Computed values

Crystal & Symmetry & Method & Result \\
\hline
Ge7C3 & Cm & PET-OMAD-S (machine-learned potential) & unit cell volume 315.1 Å³; number of formula units Z 2 \\
IrNiMnV & Pmmm, no. 47 & r²SCAN & unit cell volume (Z = 1) 51.08 Å³ \\
Ga$_{2}$Os & Fddd, no. 70 & HSE & volume of the conventional unit cell (Z = 8) 339.6 Å³ \\
Si$_{2}$ZrTiO$_{8}$ & Imm2, no. 44 & HSE & volume of the unit cell 231.1 Å³; number of formula units Z 2 \\
enargite-type copper thiophosphate & - & r²SCAN & unit cell volume 273.7 Å³; number of atoms in the cell 16; volume per atom 17.11 Å³ \\
CuMoO2 & R-3m & r²SCAN & unit cell volume (hexagonal axes) 128.6 Å³; number of atoms in the cell 12 \\
Sc3TaN4 & Pm-3m & r²SCAN & unit-cell volume 87.68 Å³; number of atoms in the cell 8 \\
GaYMgGe$_{2}$ & P3m1, no. 156 & WC & volume of the unit cell 106.4 Å³; number of atoms in the cell 5 \\